* Mn4N3 in I4/mmm: r2SCAN magnetisation 0.13 T, spin polarisation at Fermi level 47 %
* Zr₃Au₂Zn₇ in R-3m: r2SCAN magnetisation 0.14 T, spin polarisation at Fermi level -26 %
* Ce₂BiN in P4/nmm: r2SCAN+rVV10 magnetisation 0.22 T, spin polarisation at Fermi level 85 %
* MnPd₁₅Sb₄ in P4/mmm: r2SCAN magnetisation 0.18 T, spin polarisation at Fermi level -5 %